Cu6MgS6 (R-3m)
functional: r²SCAN
reflectance (450 nm): 23 %
reflectance (550 nm): 18 %
reflectance (633 nm): 15 %
reflectance (650 nm): 13 %

Ti3Mn2Cu (P4/mmm)
functional: r²SCAN
reflectance (450 nm): 42 %
reflectance (550 nm): 43 %
reflectance (633 nm): 49 %
reflectance (650 nm): 51 %

AlTi3N4 (Pm-3m)
functional: r²SCAN
reflectance (450 nm): 14 %
reflectance (550 nm): 43 %
reflectance (633 nm): 76 %
reflectance (650 nm): 80 %

Ruddlesden–Popper Na2Eu2Ti3O10
functional: r²SCAN
reflectance (450 nm): 15 %
reflectance (550 nm): 12 %
reflectance (633 nm): 11 %
reflectance (650 nm): 11 %